Bi2GaRb3 (Ibam) was studied in r2SCAN+rVV10, where its DOS-weighted average of E − E_VBM over occupied Bi 6s states equals -9.97 eV, its number of 6p electrons per bismuth atom in filled states equals 4.1 and its DOS-weighted average of E − E_VBM over occupied Bi 6p states equals -1.11 eV.

Within r2SCAN+rVV10, PbCd2Cl6 (P-31m) is found to have a DOS-weighted average of E − E_VBM over occupied Cl 3p states of -1.80 eV.

Within r2SCAN+rVV10, CsGaSnS4 (P21/m) is found to have a DOS-weighted average of E − E_VBM over occupied Sn 5s states of -8.09 eV, a number of 5p electrons per tin atom in filled states of 1.9, a number of 3p electrons per sulfur atom in filled states of 4.7 and a DOS-weighted average of E − E_VBM over occupied S 3p states of -2.17 eV.

Within r2SCAN+rVV10, Rb3Ge2Cl7 (I4/mmm) is found to have a DOS-weighted average of E − E_VBM over occupied Cl 3p states of -3.87 eV.

In2SrAs2 (P2/m) was studied in r2SCAN+rVV10, where its DOS-weighted average of E − E_VBM over occupied As 4p states equals -2.53 eV.

Within r2SCAN, Ag5PS4Br2 (Amm2) is found to have a DOS-weighted average of E − E_VBM over occupied Br 4p states of -2.48 eV.

RbInS2 (I4/mcm) was studied in r2SCAN+rVV10, where its DOS-weighted average of E − E_VBM over occupied S 3p states equals -1.44 eV.

Bi2GaNaRb2 (Ibam) was studied in r2SCAN+rVV10, where its DOS-weighted average of E − E_VBM over occupied Bi 6s states equals -10.18 eV, its number of 6p electrons per bismuth atom in filled states equals 4.1 and its DOS-weighted average of E − E_VBM over occupied Bi 6p states equals -1.34 eV.

Within r2SCAN+rVV10, InMgCsCl6 (P312) is found to have a DOS-weighted average of E − E_VBM over occupied Cl 3p states of -1.03 eV.

Bi2AlLiRb2 (Ibam) was studied in r2SCAN+rVV10, where its DOS-weighted average of E − E_VBM over occupied Bi 6p states equals -1.52 eV.

Within r2SCAN+rVV10, Ga3AsTe3 (Pmn21) is found to have a DOS-weighted average of E − E_VBM over occupied As 4p states of -4.15 eV, a number of 5s electrons per tellurium atom in filled states of 1.7, a DOS-weighted average of E − E_VBM over occupied Te 5s states of -11.65 eV, a number of 5p electrons per tellurium atom in filled states of 4.2 and a DOS-weighted average of E − E_VBM over occupied Te 5p states of -3.24 eV.

Within r2SCAN, CdSiAsP (I212121) is found to have a DOS-weighted average of E − E_VBM over occupied As 4p states of -2.62 eV, a number of 3p electrons per phosphorus atom in filled states of 4.1 and a DOS-weighted average of E − E_VBM over occupied P 3p states of -2.94 eV.

Within r2SCAN+rVV10, In2FeTe3Se (P1) is found to have a DOS-weighted average of E − E_VBM over occupied Te 5s states of -11.19 eV, a number of 5p electrons per tellurium atom in filled states of 4.4, a DOS-weighted average of E − E_VBM over occupied Te 5p states of -2.59 eV, a number of 4p electrons per selenium atom in filled states of 4.6 and a DOS-weighted average of E − E_VBM over occupied Se 4p states of -3.10 eV.